Calculated properties

CsLiTiF6 (P312, #149) / DFT-PBEsol / formation energy: -3.28 eV/atom